First-principles data

Within r2SCAN+rVV10 with HSE06 band edges, a Cd vacancy in AgCd2GaSe4 in I-42m, no. 121 (remark: further charges may be stable) is found to have a no. of unpaired e⁻ (charge -1) of 1 and a no. of unpaired e⁻ (charge -2) of 0.00.